## trigonal Ge3Si2C3 in P3m1
DFT (LDA) results
conventional cell volume (8 atoms): 109.1 Å³
volume per atom: 13.64 Å³